Calculated properties

crystal  symmetry  system  functional  remark  result  observed
LaRbS2  #166  -  r2SCAN+rVV10  -  C11 83.0 GPa; C12 25.8 GPa; C13 25.6 GPa; C33 63.2 GPa; C44 24.5 GPa; C14 8.9 GPa  -
Ca2HfNbN4  P2/m  -  LDA  -  density of electronic states g(E) within roughly 0.2 eV on either side of the Fermi level 0.220 states/eV per atom  -
Cu32OTe24  #8  -  r²SCAN  -  average volume per atom 20.4 Å³/atom  -
Pu2Br2Cl3  #12  -  r2SCAN+rVV10  -  me* along b 10 m0; electron effective mass at 7° from the normal to the ab plane 31 m0  -
Yb2Ba3O5Cl2  #139  -  r²SCAN  -  energy above hull (E_hull) 0.0 meV/atom; atomization energy per atom 5.42 eV per atom; D_calc 6.39 g/cm^3; energy of formation including the spin-orbit interaction -3.195 eV per atom  -
PNF2  #36  -  r2SCAN+rVV10 shifted to the HSE06 gap  -  refractive index in the long-wavelength limit 1.53; electronic dielectric constant 2.35; index of refraction n for 589 nm light 1.54; birefringence in the long-wavelength limit 0.152; refractive-index anisotropy at 589 nm 0.162; Abbe no. 71  PNF2 (P21/c): refractive index = 1.37 (at 589 nm, least principal value)
Y2TmN3  #164  -  r²SCAN  -  hole effective mass in the ab plane 0.50 m0; c-axis hole effective mass 0.51 m0  -
Bi2Ni2HfMg  #122  free carriers (electrons)  r2SCAN + spin-orbit coupling  The undoped crystal's own electrons and holes change the coefficient by 10 μV/K or more up to 10¹⁸ per cm³ at 300 K, up to 10²⁰ at 600 K and up to 10²⁰ at 900 K, and the second set's often at heavier doping and lower temperature too. Those values, of which some even have their sign reversed, hang on the gap, and on giving electrons and holes the same relaxation time. HSE06 gives these bands a gap of 0.26 eV  Seebeck coefficient at 900 K and a carrier concentration of 1e+18 cm⁻³ 19 μV K⁻¹; Seebeck coefficient at 900 K and a carrier concentration of 1e+19 cm⁻³ -10 μV K⁻¹; Seebeck coefficient at 900 K and a carrier concentration of 1e+20 cm⁻³ -213 μV K⁻¹; Seebeck coefficient at 900 K and a carrier concentration of 1e+21 cm⁻³ -170 μV K⁻¹  -
Pt3CuRhTa  #160  -  PBEsol  -  formation energy from the elements -0.22 eV per atom  -
ordered Al0.75In0.25N  #215  -  r²SCAN  -  K0 191 GPa  -
BeAlSiO4(OH)  P21/c  -  HSE06  -  computed Eg 7.52 eV  -
BiSiTe3  #162  -  HSE06 + spin-orbit coupling  -  conduction-band effective mass 0.14 m0  -
Os/GaAs (110) stack  -  -  r2SCAN with HSE06 band edges  this method failed a lab check: a barrier's change between two contacts on one III–V crystal; this method failed a lab check: a barrier's change between two nitrides or other such compounds on Si or Ge  n-SBH 0.514 eV; p-SBH 0.712 eV  -
TaO2 (110) with a rock-salt NbN (100) overlayer  -  -  r2SCAN+rVV10  -  work of separation W_sep 1.71 J/m^2; shortest nearest-neighbor distance across the interface 2.03 Å  -
LaIrAl11  C2/m  -  r²SCAN  -  3p-projected electron count per Al site in the occupied bands 2.1; DOS-weighted average of E − EF over occupied Al 3p states -4.35 eV  -
MgCaSrAsP  #36  at T = 600 K  r2SCAN+rVV10  -  phonon frequency below which 50% of the heat is carried for a grain size of 100 nm 59 cm^-1; phonon frequency below which 90% of the heat is carried for a grain size of 100 nm 180 cm^-1  -
UCeBr2Cl4  #6  -  r2SCAN+U shifted to the HSE06 gap  -  refractive index in the long-wavelength limit 1.91; electronic dielectric constant 3.63; index of refraction n for 589 nm light 1.95; birefringence in the long-wavelength limit 0.061; refractive-index anisotropy at 589 nm 0.068; absorption threshold for vertical transitions at α = 1 μm⁻¹ 2.67 eV  -
Al3Ir2Y  #191  -  PBEsol  -  c-axis resistivity–mean free path product 7.348 10⁻¹⁶ Ω m²; ν (Hill average) 0.279; polycrystalline longitudinal elastic wave velocity vl 5.352 km/s; isotropic aggregate VS 2.964 km/s; Debye temperature from elastic constants 383.4 K  -
ordered Ni2In0.5Ga2.5  #8  -  PBEsol  -  average volume per atom 14.1 Å³/atom  -
AlCuMg  #74  -  r²SCAN  -  shear modulus of elasticity 62.5 GPa; Young modulus 153 GPa; Poisson ratio 0.22; D_calc 4.09 g/cm^3; incompressibility K 91.5 GPa; universal anisotropy index A^U 0.25  -
Tc2ReN  #187  -  r²SCAN  -  N(EF) including spin-orbit coupling 0.45 per eV per atom  -
AuRb3Br2  #139  Cs_Rb defect (next to 4 Au and 2 Br), 1 in every 15 substituted  DD-r2SCANH  -  computed maximum bandgap in the neighbourhood of the Fermi energy 4.887 eV; computed energy of the lowest unoccupied state relative to the highest occupied state 4.887 eV  -
ZrSi2O6  P-31m  -  LDA  without LO-TO splitting  top zone-centre optical mode 826 cm^-1  -
ordered W0.5Mo0.5TeS  #187  at T = 300 K  r2SCAN+rVV10  -  median phonon mean free path for heat conduction 180 nm; κ-weighted median phonon speed 2.5 km/s; median relaxation time of heat-carrying phonons 50 ps  -
Pt6MnNb  #123  -  r²SCAN  -  formation energy from the elements -0.65 eV per atom  -
Al3Th4  #220  -  r2SCAN+rVV10  -  average volume per atom 28.0 Å³/atom  -
thallium tantalum selenide  #217  keeping the Tl3TaS4 lattice  r²SCAN  -  computed Eg 2.27 eV  -
SrAs  #189  -  HSE06 + spin-orbit coupling  -  intrinsic electrical conductivity in the a direction divided by the relaxation time at 300 K 1.4e-05 ×10¹⁸ per Ω m s; intrinsic electrical conductivity in the a direction divided by the relaxation time at 600 K 0.0077 ×10¹⁸ per Ω m s; intrinsic electrical conductivity in the a direction divided by the relaxation time at 900 K 0.080 ×10¹⁸ per Ω m s; intrinsic σ/τ along c at 300 K 8.4e-05 ×10¹⁸ per Ω m s; intrinsic σ/τ along c at 600 K 0.051 ×10¹⁸ per Ω m s; intrinsic σ/τ along c at 900 K 0.60 ×10¹⁸ per Ω m s  -
SnPdAg2F8(010) surface  #2  Ag-terminated, with F beneath  r²SCAN  -  mean tensile surface stress (τ11 + τ22)/2 -0.4 N/m  -
AgSi2BP4  #121  -  r²SCAN  -  K0 113 GPa  -
Ca2PI (0001) with a t-ZrO2 (101) overlayer  -  -  r2SCAN+rVV10 with HSE06 band edges  -  Ev(ZrO2) - Ev(Ca2PI) -2.24 eV; Ec(ZrO2) - Ec(Ca2PI) 1.13 eV  -
MnTl2LiCl5  #36  -  HSE06  -  maximum magnitude of the atomic-sphere moment μ(Mn) 4.48 μ_B  -